DFT results

When LiAsTeO₆ (P4₂nm, tetragonal) is calculated with r²SCAN, the unit-cell volume (Z = 2) is 176.2 Å³. When ZnCl2 (I-42d) is calculated with GGA-PBEsol, the unit-cell volume (Z = 4) is 306.6 Å³ and the volume per atom is 25.55 Å³. When pyrite-type MgSe₂ (Pa3̄, cubic) is calculated with r²SCAN, the unit-cell volume is 271.2 Å³ and the number of atoms in the cell is 12. When CuCd₃ (P6₃/mmc, hexagonal) is calculated with r2SCAN+rVV10, the unit-cell volume is 143.5 Å³ and the number of formula units Z is 2. When W₄Pt₄AgAu₃ (I4mm, tetragonal) is calculated with PET-MAD-S 1.6 (machine-learned potential), the unit-cell volume (Z = 2) is 389.0 Å³ and the volume per atom is 16.21 Å³. We ran r2SCAN+U on Na₃Cr₅O₈ (P6₃/mmc, hexagonal) and found that its unit-cell volume is 335.7 Å³ and its number of formula units Z is 2. When antimony telluride (Fdd2, orthorhombic) is calculated with GGA-PBEsol (remark: doubtful: it relaxed to a cell whose proportions differ from the given one's by over 8%), the unit-cell volume (40 atoms) is 1278 Å³. When Ca₂CdSe₃ (Cc, monoclinic) is calculated with r2SCAN+rVV10, the unit-cell volume (Z = 4) is 781.9 Å³ and the volume per atom is 32.58 Å³.